[r2SCAN meta-GGA] TlVO2(SO4)·3H2O in P21, no. 4: main component Vzz of the EFG tensor at Tl = -4.53 ×10²¹ V/m², asymmetry parameter η of the Tl EFG tensor = 0.92, main component Vzz of the EFG tensor at V = -7.37 ×10²¹ V/m², asymmetry parameter η of the V EFG tensor = 0.97, absolute value of eQV_zz/h at the vanadium nucleus = 9.27 MHz, highest V NQR frequency = 1.79 MHz
[r2SCAN meta-GGA] KTl2InF6 in I4/m: main component Vzz of the EFG tensor at In = 0.188 ×10²¹ V/m², asymmetry parameter η of the In EFG tensor = 0.00, absolute value of eQV_zz/h at the indium nucleus = 3.50 MHz, highest In NQR frequency = 0.584 MHz